DFT results

crystal	symmetry	method	result
PbSnTe2	P4/mmm	vdW-DF	unit-cell volume 148.5 Å³; number of formula units Z 1; volume per atom 37.12 Å³
Na2InClBr2	P3m1	DFT-PBEsol	cell volume (6 atoms) 164.6 Å³; volume per atom 27.43 Å³
ZrNbCN	P4/mmm	BEEF-vdW	cell volume V (Z = 1) 47.10 Å³; volume per atom 11.77 Å³
Tm6Co6Sb17	I-43m	DFT-PBE	unit-cell volume (Z = 2) 1376 Å³; volume per atom 23.73 Å³